Formula & Space group & Method & Result \\
\hline
Cu6TaVTe8 & P-4m2 & PBEsol & conventional cell volume (Z = 1) 396.3 Å³; volume per atom 24.77 Å³ \\
Pd2AlCd & Fm-3m, #225 & PBEsol & unit cell volume 245.8 Å³; number of formula units Z 4 \\
RhCo3As4 & Pm, #6 & r2SCAN & volume of the unit cell (8 atoms) 111.0 Å³ \\
Pb2Pd & I4/mcm, #140 & PBE & cell volume V (Z = 4) 291.8 Å³ \\
Ba3Sr4O7 & Immm & HSE06 & cell volume (28 atoms) 528.9 Å³; volume per atom 18.89 Å³ \\
ordered In0.5Al0.5P & P-4m2, #115 & GFN1-xTB (tight binding) & unit cell volume 95.01 Å³; number of atoms in the cell 4; volume per atom 23.75 Å³ \\
NiFe & C2/m & PET-OMat-S (machine-learned potential) & volume of the conventional unit cell 90.02 Å³; number of formula units Z 4 \\
CsV4Sb12 & Im-3 & r2SCAN & unit cell volume (34 atoms) 921.1 Å³ \\
CuAgY & I4mm, #107 & PET-OMAD-S (machine-learned potential) & unit cell volume 112.7 Å³; number of atoms in the cell 6 \\
Ni7Co2MoW2 & C2/m, #12 & CHGNet 0.3.0 (machine-learned potential) & volume of the unit cell (Z = 2) 283.5 Å³ \\
KCuH2Se2O6Cl & P2/c, #13 & r2SCAN & unit cell volume (Z = 2) 378.8 Å³; volume per atom 14.57 Å³ \\
SnSiO4 & C2, #5 & MACE-MPA-0 (machine-learned potential) & unit cell volume 445.4 Å³; number of formula units Z 4 \\